CaSb3 [P-1, no. 2] was studied in r2SCAN+rVV10, where its conventional cell volume (8 atoms) equals 238.4 Å³. Ag2MnCr2S6 [C2/m, no. 12] was studied in DFT-HSE06, where its unit cell volume (Z = 2) equals 459.6 Å³ and its volume per atom equals 20.89 Å³.